Simulation summary

When SrMn2S4 (Fdd2) is calculated with r2SCAN meta-GGA, the mean-field transition temperature T_MF is 193 K, the Curie–Weiss θ is -261 K, the magnon energy bandwidth is 26 meV and the max. magnon speed is 9.6 km s⁻¹.
When Zr2Nb2C3 (P4/mmm) is calculated with r2SCAN meta-GGA, the E_f is -0.63 eV/atom.